Q: What does r²SCAN give for Sc5TaC4 (#5)?
A: The total magnetic moment is 0.00 μB per formula unit.

Q: What does r2SCAN+rVV10 give for MnIr2Al4 (R-3m)?
A: The net magnetic moment per formula unit is 3.33 μB.

Q: What does r²SCAN give for MgTaAs2 (P63/mmc)?
A: The magnetic moment is 0.00 μB per formula unit.

Task: estimate the r²SCAN result for MnVAs2Br2 (#6) (remark: another spin order may be lower).
Answer: total spin moment 4.18 μB/formula unit

Task: estimate the PBEsol result for Zr2FeZn (#123).
Answer: magnetic moment per formula unit 0.45 μB

Task: estimate the r²SCAN result for SrNbWTe5 (#125) (remark: the magnetic order is undecided).
Answer: net moment per formula unit 0.15 μB

Task: estimate the r2SCAN+U result for GdMnO3 (Pnma).
Answer: total spin moment per formula unit 3.0 μB

Q: What does r2SCAN+rVV10 give for LiBeBO3 (#14)?
A: The magnetic moment per formula unit is 0.00 μB.